Calculated properties

When Cs2CdPbCl6 (space group Fm-3m, #225) is calculated with DFT-PBEsol, the cell volume is 1264 Å³ and the number of formula units Z is 4. When CdHgTe2 (space group P21/c, #14) is calculated with PET-OMat-S+D3(BJ) (machine-learned potential), the cell volume is 516.6 Å³ and the number of formula units Z is 4. We ran BEEF-vdW on Sc2As (space group P-62m, #189) and found that its cell volume is 180.6 Å³ and its number of atoms in the cell is 9. When Sn2WS2 (space group P-6m2, #187) is calculated with vdW-DF-cx, the cell volume (5 atoms) is 108.5 Å³.